DFT results

| formula | space group | functional | remark | result |
|---|---|---|---|---|
| MnRu5Si4 | P4/mmm | PET-OMat-S (machine-learned potential) | not the ground state | unit cell volume (Z = 1) 128.1 Å³ |
| AgNi4Ca2As3 | P-4m2 | r²SCAN+rVV10 | - | unit cell volume 162.1 Å³; number of formula units Z 1 |